Simulation summary

## HgBeCl3 (#12)
r²SCAN+rVV10 results
cell volume: 478.6 Å³
number of atoms in the cell: 20

## NbCo2Zn (#225)
r²SCAN results
cell volume: 207.8 Å³
number of atoms in the cell: 16